Computed values

Formula; Space group; Method; Remark; Heat of formation [eV/atom]; experimental value
triclinic GaB₄As₂P₂Sb; P1; MS-B86bl; -; -0.1; -
orthorhombic Cr₃C₂; -; LDA; -; -0.2; formation enthalpy -87.86 kJ/mol (298 K)
monoclinic Ge₅Te₆; C2/m; r²SCAN; -; 0.0; -
stibnite Sb₂S₃; -; BEEF-vdW, with its ensemble's spread; -; -0.3; formation enthalpy -36 kcal/mol (298 K)
NbSn2Te3SSe2; Cm; MACE-MPA-0 (machine-learned potential); doubtful: it includes the strain energy of another functional's geometry; -0.4; -
tetragonal Y₂MgAu₃Al₄; P4̄m2; r²SCAN; -; -0.7; -
hexagonal ZrRhAl; P6̄2m; r²SCAN; -; -0.9; -
rhombohedral Hf₂Ti₃Ir; R3̄m; LDA; doubtful: it includes the strain energy of another functional's geometry; -0.4; -